Q: What does r²SCAN give for Ba2Zn3In2 (C2/m)?
A: The elastic constant (C44) is 10.8 GPa, the elastic constant (C55) is 11.0 GPa, the elastic constant (C66) is 19.6 GPa, the elastic constant (C15) is -2.5 GPa, the elastic constant (C25) is 5.0 GPa and the elastic constant (C35) is -9.4 GPa.

Q: What does r²SCAN give for Pd3VS4 (P-43m) (remark: elastically unstable)?
A: The elastic constant (C11) is 65.3 GPa, the elastic constant (C12) is 34.0 GPa and the elastic constant (C44) is -10.1 GPa.

Q: What does r²SCAN give for SrCa3Sn2 (Pmc21)?
A: The elastic constant (C11) is 63.9 GPa, the elastic constant (C12) is 28.2 GPa, the elastic constant (C13) is 20.5 GPa, the elastic constant (C22) is 60.2 GPa, the elastic constant (C23) is 16.3 GPa and the elastic constant (C33) is 47.7 GPa.

Task: estimate the r²SCAN result for Sc2Cr4Al3C3 (C2/c).
Answer: elastic constant (C46) 0.3 GPa

Task: estimate the r²SCAN result for Ho2Si4CN6 (P21/c).
Answer: elastic constant (C44) 110 GPa, elastic constant (C55) 124 GPa, elastic constant (C66) 101 GPa, elastic constant (C15) -10.6 GPa, elastic constant (C25) 24.5 GPa and elastic constant (C35) 2.6 GPa

Q: What does r²SCAN+U give for Sr3CoIrO6 (C2/c)?
A: The elastic constant (C11) is 186 GPa, the elastic constant (C12) is 76.5 GPa, the elastic constant (C13) is 84.6 GPa, the elastic constant (C22) is 200 GPa, the elastic constant (C23) is 70.6 GPa and the elastic constant (C33) is 216 GPa.

Task: estimate the r²SCAN result for Ca2LaRuO6 (Pc).
Answer: elastic constant (C46) 5.9 GPa

Q: What does r²SCAN+rVV10 give for RbErZnTe3 (Cmcm)?
A: The elastic constant (C11) is 62.7 GPa, the elastic constant (C12) is 14.2 GPa, the elastic constant (C13) is 9.6 GPa, the elastic constant (C22) is 28.9 GPa, the elastic constant (C23) is 10.2 GPa and the elastic constant (C33) is 71.8 GPa.

Task: estimate the r²SCAN result for Ca2ZnIn2 (C2/m).
Answer: elastic constant (C11) 75.7 GPa, elastic constant (C12) 25.9 GPa, elastic constant (C13) 24.8 GPa, elastic constant (C22) 70.0 GPa, elastic constant (C23) 34.8 GPa and elastic constant (C33) 68.9 GPa

Q: What does r²SCAN give for Y4Rh3 (I-43d)?
A: The elastic constant (C11) is 141 GPa, the elastic constant (C12) is 59.6 GPa and the elastic constant (C44) is 15.7 GPa.

Q: What does r²SCAN give for BaGa2SiS6 (P1)?
A: The elastic constant (C45) is 3.7 GPa, the elastic constant (C46) is 0.8 GPa and the elastic constant (C56) is 4.5 GPa.

Q: What does r²SCAN+U give for Bi2NiPtO6 (R3)?
A: The elastic constant (C15) is 5.3 GPa.

Task: estimate the r²SCAN result for ZnTiNb2O8 (P2).
Answer: elastic constant (C11) 294 GPa, elastic constant (C12) 132 GPa, elastic constant (C13) 151 GPa, elastic constant (C22) 224 GPa, elastic constant (C23) 105 GPa and elastic constant (C33) 310 GPa

Q: What does r²SCAN give for Ca4PtGe3 (Pmm2)?
A: The elastic constant (C44) is 25.8 GPa, the elastic constant (C55) is 31.2 GPa and the elastic constant (C66) is 34.9 GPa.

Task: estimate the r²SCAN result for UPt (Cmcm).
Answer: elastic constant (C44) 43.2 GPa, elastic constant (C55) 38.1 GPa and elastic constant (C66) 24.2 GPa

Task: estimate the r²SCAN result for YPtGe2 (Cmcm).
Answer: elastic constant (C11) 134 GPa, elastic constant (C12) 101 GPa, elastic constant (C13) 76.3 GPa, elastic constant (C22) 168 GPa, elastic constant (C23) 123 GPa and elastic constant (C33) 156 GPa